First-principles data

DFT (PBEsol) gives AlIn2P2As [Cm, No. 8] a conventional cell volume of 293.1 Å³ and a number of atoms in the cell of 12.
DFT (PBE) predicts that CuSbSe2 [P3m1, No. 156] has a conventional cell volume (Z = 1) of 106.4 Å³.
DFT (PBEsol) gives CuHf3N4 [Pm-3m] a conventional cell volume (8 atoms) of 87.68 Å³.
rev-vdW-DF2 predicts that In2SnTe4 [R-3m, No. 166] has a conventional cell volume (hexagonal axes) of 664.6 Å³ and a number of atoms in the cell of 21.